Computed values

| crystal | functional | remark | valence band discontinuity ΔE_v (positive if higher in the bottom layer) [eV] |
|---|---|---|---|
| gallium selenide/MoSi2N4 van der Waals heterostructure | r2SCAN+rVV10 with HSE06 band edges | this method failed a lab check: barrier for holes | 0.334 |
| MgPSe3/In2Se3-oct van der Waals heterostructure | r2SCAN+rVV10 with HSE06 band edges | this method failed a lab check: barrier for holes | -0.270 |
| MoSSe/MoxW1−xTe2 (x = 0.75) van der Waals heterostructure | r2SCAN+rVV10 with HSE06 band edges | this method failed a lab check: barrier for holes | 0.555 |
| platinum disulfide/MoSi2N4 van der Waals heterostructure | r2SCAN+rVV10 with HSE06 band edges | this method failed a lab check: barrier for holes | 0.905 |
| PtSSe/WTeSe van der Waals heterostructure | r2SCAN+rVV10 with HSE06 band edges | this method failed a lab check: barrier for holes | 0.611 |
| hafnium nitride bromide/In2Se3-tet van der Waals heterostructure | r2SCAN+rVV10 with HSE06 band edges | this method failed a lab check: barrier for holes | 1.508 |
| molybdenum ditelluride/hafnium disulfide van der Waals heterostructure | r2SCAN+rVV10 with HSE06 band edges | this method failed a lab check: barrier for holes | -1.68 |
| gallium selenide/germanium monohydride van der Waals heterostructure | r2SCAN+rVV10 with HSE06 band edges | this method failed a lab check: barrier for holes | 1.22 |
| cadmium chloride/ZrSeS van der Waals heterostructure | r2SCAN+rVV10 with HSE06 band edges | this method failed a lab check: barrier for holes | 2.65 |
| hafnium disulfide/platinum diselenide van der Waals heterostructure | r2SCAN+rVV10 with HSE06 band edges | this method failed a lab check: barrier for holes | 0.984 |
| zirconium triselenide/lead iodide van der Waals heterostructure | r2SCAN+rVV10 with HSE06 band edges | this method failed a lab check: barrier for holes | -1.01 |
| WSTe/lead iodide van der Waals heterostructure | r2SCAN+rVV10 with HSE06 band edges | this method failed a lab check: barrier for holes | -2.173 |
| PtSSe/MoSTe van der Waals heterostructure | r2SCAN+rVV10 with HSE06 band edges | this method failed a lab check: barrier for holes | 1.189 |
| lead iodide/antimony triiodide van der Waals heterostructure | r2SCAN+rVV10 with HSE06 band edges | this method failed a lab check: barrier for holes | 0.335 |
| gallium selenide/Sb2Te2Se van der Waals heterostructure | r2SCAN+rVV10 with HSE06 band edges | this method failed a lab check: barrier for holes | 1.162 |
| BiBrTe/zirconium nitride bromide van der Waals heterostructure | r2SCAN+rVV10 with HSE06 band edges | this method failed a lab check: barrier for holes | -1.097 |